| formula | functional | interface energy [J/m²] |
|---|---|---|
| Ru$_{2}$Si/Si(110) contact, with Te segregated at the interface | r²SCAN | -0.18 |
| Cr/InGaP$_{2}$(110) contact | r²SCAN | 1.29 |
| TiCu$_{2}$Al/Si(110) contact | r²SCAN | 0.95 |
| ScRh/InGaP$_{2}$(110) contact | r²SCAN | 0.14 |
| Y$_{5}$Si$_{3}$/AlP(001) contact | r²SCAN | -0.12 |
| Mo/BAs(110) contact | r²SCAN | 1.84 |
| NbRh/3C-SiC(110) contact | r²SCAN | 1.56 |
| CoSi$_{2}$/Si(111) contact, with C segregated at the interface | r²SCAN | 1.15 |
| Ca/Ga$_{2}$AsSb(110) contact | r²SCAN | -2.98 |
| V$_{2}$AlC/O-terminated diamond(001) contact | r²SCAN | -4.79 |
| Hf$_{2}$Si/SiGe(110) contact | r²SCAN | 1.09 |
| TaPd2 on Ge(111) | r²SCAN | 0.13 |
| Re$_{3}$B/Ge(001) contact | r²SCAN | 1.77 |
| Gd$_{3}$Si$_{5}$/Si(001) contact, with W segregated at the interface | r²SCAN | 1.29 |
| YCu$_{2}$/AlAs(001) contact | r²SCAN | -0.20 |
| Ti/GaN(10$\bar{1}$0) contact | r²SCAN | -2.10 |
| Sc$_{3}$Si$_{5}$/Si(110) contact, with P segregated at the interface | r²SCAN | 0.55 |
| Au on SiGe(110) | r²SCAN | 0.56 |
| TiIr/diamond(110) contact | r²SCAN | 2.28 |
| NiP$_{3}$/SiGe(110) contact | r²SCAN | 0.60 |
| Ag$_{3}$Sn/AlGaN$_{2}$(0001) contact | r²SCAN | 1.34 |
| AuSn/BAs(110) contact | r²SCAN | 1.12 |
| ZrNi2Ga on 3C-SiC(001) | r²SCAN | 1.09 |
| Bi on GaP(110) | r²SCAN | 0.81 |